DFT results

According to r2SCAN meta-GGA, monoclinic FeAg2CuO4 (P2/m, No. 10) (remark: doubtful) has an electronic DOS in a window of about ±0.2 eV centered on the Fermi energy of 0.147 states/eV per atom, a DOS spin polarization near EF of -26.00 % and a maximum local spin moment of 1.810 Bohr magnetons.